Calculated properties

Task: estimate the DFT (PBEsol) result for the (100) surface plane of Ni2SrP2 (#139) (3.9 Å film).
Answer: average DOS within approximately ±0.2 eV of the Fermi level 0.545 states/eV per atom

Task: estimate the DFT (r2SCAN) result for Ni2Mg4Y (#136).
Answer: imaginary dielectric function ε2 (interband only) at 3 eV 8.5 and imaginary dielectric function ε2 (interband only) at 5 eV 3.8